{"formula": "GaRh6Ni", "sg": "C2/m", "xc": "DFT (r2SCAN)", "Ni magnetic moment [μ_B]": 0.92}